DD-RSH-CAM gives a Zr-on-Y substitution (Zr(Y)) in InY3O6 (R-3, No. 148) a (+/−) CTL above the VBM of 5.67 eV and a (+/−) CTL below the CBM of 0.91 eV.

hybrid DFT (HSE06) predicts that samarium on the platinum site in BaSm₂PtO₅ (P4/mbm) (remark: 4f levels left out) has a (+/−) CTL above the VBM of 2.87 eV and a (+/−) CTL below the CBM of 1.03 eV.

hybrid DFT (HSE06) predicts that a C monovacancy (V(C)) in C7H7NO6Sr (P-1, No. 2) (2i site at (0.18, 0.68, 0.91)) has a (+/0) CTL above the VBM of 1.49 eV and a (+/0) CTL below the CBM of 3.28 eV.

r²SCAN+rVV10 with HSE06 band edges gives a Ni-on-Ge substitution (Ni(Ge)) in GeSb2Te4 (R3m, No. 160) a (0/−) CTL above the VBM of 0.10 eV, a (0/−) CTL below the CBM of 0.30 eV, a (−/2−) CTL above the VBM of 0.10 eV and a (−/2−) CTL below the CBM of 0.30 eV.

r²SCAN+rVV10 with HSE06 band edges predicts that a Mg-on-Al substitution (Mg(Al)) in AlCuBr4 (P-42c, No. 112) (remark: further charges may be stable) has a (0/−) CTL above the VBM of 1.10 eV and a (0/−) CTL below the CBM of 2.89 eV.

DD-RSH-CAM predicts that an In-on-Ca antisite defect (In(Ca)) in In2CaS4 (Cccm, No. 66) has a (+/0) CTL above the VBM of 1.87 eV, a (+/0) CTL below the CBM of 1.72 eV, a (0/−) CTL above the VBM of 1.95 eV and a (0/−) CTL below the CBM of 1.64 eV.

r²SCAN with HSE06 band edges gives a F-on-O substitution (F(O)) in monoclinic BiBa2SbO6 (crystallographic position 8j, x/a = 0.03, y/b = 0.27, z/c = 0.3) a (+/−) CTL above the VBM of 2.45 eV.

r²SCAN with HSE06 band edges predicts that a N-on-O substitution (N(O)) in PtP2O6 (Pmna, No. 53) (4g site at (0.25, 0.35, 0.25)) (remark: further charges may be stable) has a (0/−) CTL above the VBM of 1.35 eV and a (0/−) CTL below the CBM of 3.04 eV.

r²SCAN+rVV10 with HSE06 band edges gives a Ga monovacancy (V(Ga)) in hexagonal GaTe (remark: further charges may be stable) a (0/−) CTL above the VBM of 0.04 eV and a (0/−) CTL below the CBM of 0.86 eV.

hybrid DFT (HSE06) gives Sn on Hf's site next to interstitial N in monoclinic HfO2 (P21/c) a (0/−) CTL above the VBM of 2.52 eV, a (0/−) CTL below the CBM of 3.16 eV, a (−/3−) CTL above the VBM of 3.83 eV and a (−/3−) CTL below the CBM of 1.85 eV.

hybrid DFT (HSE06) predicts that a La-on-Ca substitution (La(Ca)) in paralstonite BaCaC2O6 has a (+/−) CTL above the VBM of 4.27 eV and a (+/−) CTL below the CBM of 1.83 eV.

hybrid DFT (HSE06) predicts that interstitial H in Mg3HgO4 (Cmmm) (remark: further charges may be stable) has a (+/0) CTL above the VBM of 2.15 eV and a (+/0) CTL below the CBM of 0.00 eV.

r²SCAN with HSE06 band edges predicts that the H interstitial (H(i)) in M-type TaLuO4 (C2/c, No. 15) has a (+/−) CTL above the VBM of 4.03 eV and a (+/−) CTL below the CBM of 1.69 eV.

hybrid DFT (HSE06) predicts that Al on Zn's site in MgZnSeS (R3m) has a (+/0) CTL above the VBM of 2.98 eV and a (+/0) CTL below the CBM of 0.04 eV.

hybrid DFT (HSE06) gives a C-on-As substitution (C(As)) in ZnSrAsF (P4/nmm, No. 129) (remark: further charges may be stable) a (0/−) CTL above the VBM of 0.40 eV and a (0/−) CTL below the CBM of 1.10 eV.

r²SCAN with HSE06 band edges predicts that a Si-on-B substitution (Si(B)) in NaBS2O8 (P2/c, No. 13) has a (+/−) CTL above the VBM of 4.59 eV and a (+/−) CTL below the CBM of 3.65 eV.

hybrid DFT (HSE06) gives interstitial O (O(i)) in Bi2Sr2O7 (Imma, No. 74) a (2+/+) CTL above the VBM of 0.37 eV, a (2+/+) CTL below the CBM of 1.30 eV, a (+/0) CTL above the VBM of 1.09 eV and a (+/0) CTL below the CBM of 0.58 eV.

r²SCAN with HSE06 band edges predicts that an Al-on-Si substitution (Al(Si)) in 24R-SiC (at (0, 0, 0.71), Wyckoff 3a) (remark: further charges may be stable) has a (0/−) CTL above the VBM of 0.53 eV and a (0/−) CTL below the CBM of 2.08 eV. When SiC (4H, P63mc) is measured, the defect level above the valence band is 198 meV (for Al, 298 K, acceptor, hexagonal site). When SiC (phase not stated) is measured, the defect level above the valence band is 0.25 eV (for Al, acceptor).

hybrid DFT (HSE06) predicts that an Au monovacancy (V(Au)) in Au2BaO4 (I4_1/a, No. 88) has a (+/0) CTL above the VBM of 1.30 eV, a (+/0) CTL below the CBM of 1.80 eV, a (0/−) CTL above the VBM of 1.40 eV, a (0/−) CTL below the CBM of 1.70 eV, a (−/3−) CTL above the VBM of 2.38 eV and a (−/3−) CTL below the CBM of 0.72 eV.

hybrid DFT (HSE06) predicts that a Si-on-Al substitution (Si(Al)) in AlGa7O12 (P-1, No. 2) has a (+/0) CTL above the VBM of 4.34 eV and a (+/0) CTL below the CBM of 0.04 eV.

DD-RSH-CAM gives a Li-on-Ca substitution (Li(Ca)) in CaS2C2N2 (C2/c, No. 15) (remark: further charges may be stable) a (0/−) CTL above the VBM of 1.19 eV and a (0/−) CTL below the CBM of 4.75 eV.

r²SCAN with HSE06 band edges predicts that a F-on-O substitution (F(O)) in Al4Y2Sr6O15 (C2, No. 5) (multiplicity 4, Wyckoff letter c, fractional position 0.07, 0.61, 0.69) (remark: further charges may be stable) has a (+/−) CTL above the VBM of 5.09 eV and a (+/−) CTL below the CBM of 0.63 eV.

hybrid DFT (HSE06) gives interstitial Te (Te(i)) in CdMg3Te4 (P-4m2, No. 115) (remark: further charges may be stable) a (2+/0) CTL above the VBM of 0.38 eV and a (2+/0) CTL below the CBM of 2.40 eV.

r²SCAN with HSE06 band edges predicts that Si on B's site in Mg8B5N10I (Imma) (site 8h at 0 0.04 0.65) has a (+/0) CTL above the VBM of 2.26 eV, a (+/0) CTL below the CBM of 1.68 eV, a (0/−) CTL above the VBM of 3.14 eV and a (0/−) CTL below the CBM of 0.79 eV.

hybrid DFT (HSE06) predicts that N on O's site in Ag2GaAlO4 (P-3m1) (site 2d at 1/3 2/3 0.08) (remark: further charges may be stable) has a (0/−) CTL above the VBM of 0.75 eV and a (0/−) CTL below the CBM of 1.68 eV.

r²SCAN with HSE06 band edges predicts that the H interstitial (H(i)) in CoAsS (Pmn2_1, No. 31) has a (+/0) CTL above the VBM of 0.80 eV and a (+/0) CTL below the CBM of 0.02 eV.

r²SCAN+rVV10 with HSE06 band edges gives the H interstitial (H(i)) in Ta2Sb2S7 (Imm2, No. 44) (remark: further charges may be stable) a (+/−) CTL above the VBM of 0.57 eV and a (+/−) CTL below the CBM of 0.08 eV.

r²SCAN with HSE06 band edges gives an O monovacancy (V(O)) in CdK2O2 (Pbcn, No. 60) (remark: further charges may be stable) a (2+/+) CTL above the VBM of 1.04 eV, a (2+/+) CTL below the CBM of 1.69 eV, a (+/0) CTL above the VBM of 1.68 eV and a (+/0) CTL below the CBM of 1.05 eV.

r²SCAN with HSE06 band edges predicts that a La-on-Y substitution (La(Y)) in YF3 (P6_3/m, No. 176) has a (0/−) CTL above the VBM of 9.83 eV and a (0/−) CTL below the CBM of 0.60 eV.

r²SCAN with HSE06 band edges predicts that an O-on-N substitution (O(N)) in chalcopyrite BeSiN2 has a (+/0) CTL above the VBM of 4.80 eV and a (+/0) CTL below the CBM of 0.07 eV.

r²SCAN+rVV10 with HSE06 band edges gives interstitial Ag (Ag(i)) in InAgTe2 (I-42d, No. 122) a (+/0) CTL above the VBM of 0.98 eV and a (+/0) CTL below the CBM of 0.01 eV.

r²SCAN+rVV10 with HSE06 band edges gives N on S's site in Ba3TiS5 (I4/mcm) (site 16l at 0.15 0.65 0.35) a (+/−) CTL above the VBM of 0.38 eV and a (+/−) CTL below the CBM of 1.83 eV.